We ran r²SCAN on Ca2Mg5Ag5 (Pmmm) and found that its unit cell volume is 267.4 Å³ and its number of formula units Z is 1.
When Ca1 Fe2 P2 (I4/mmm) is calculated with r²SCAN, the unit cell volume is 143.5 Å³, the number of atoms in the cell is 10 and the volume per atom is 14.35 Å³.
When Cs2SeBr6 (Fm-3m) is calculated with r²SCAN, the unit cell volume is 1286 Å³ and the number of atoms in the cell is 36.
When N1 Te1 (Cmcm) is calculated with r2SCAN+D3(BJ), the unit cell volume (Z = 4) is 148.7 Å³ and the volume per atom is 18.59 Å³.
We ran PBEsol on Au1 Cu1 Ni2 Te8 (C2/m) and found that its unit cell volume is 552.7 Å³, its number of atoms in the cell is 24 and its volume per atom is 23.03 Å³.
When As1 Hg3 O5 (P21/c) is calculated with r²SCAN, the unit cell volume (Z = 4) is 573.8 Å³.
When RbCoVCl6 (C2) is calculated with r2SCAN+U+rVV10, the unit cell volume is 493.2 Å³ and the number of atoms in the cell is 18.
When Au2 Nb1 Pd9 (P4/mmm) is calculated with r²SCAN, the unit cell volume is 185.8 Å³ and the number of formula units Z is 1.
We ran r2SCAN+U on SrNiHf2O6 (Pmn21) and found that its unit cell volume (40 atoms) is 494.8 Å³ and its volume per atom is 12.37 Å³.
We ran vdW-DF3-opt2 on Ta3 W2 (R-3m) and found that its unit cell volume (hexagonal axes, Z = 3) is 253.8 Å³.
When Os2MgZn4Ga (R-3m) is calculated with PBE, the unit cell volume (hexagonal axes) is 352.6 Å³ and the number of atoms in the cell is 24.
When Ca1 In2 Te4 (R-3m) is calculated with r2SCAN+rVV10, the unit cell volume (hexagonal axes) is 763.4 Å³ and the number of atoms in the cell is 21.
When Al1 N3 Sc2 (C2/m) is calculated with PBEsol, the unit cell volume (24 atoms) is 246.5 Å³.
We ran PBEsol on L21 NiCo2Ge and found that its unit cell volume (16 atoms) is 174.7 Å³.
When Cd4 I3 P2 (Pbca) is calculated with revPBE, the unit cell volume is 2277 Å³, the number of formula units Z is 8 and the volume per atom is 31.62 Å³.
When Bi3 In1 Zn3 (P-1) is calculated with r2SCAN+rVV10, the unit cell volume is 712.3 Å³ and the number of atoms in the cell is 28.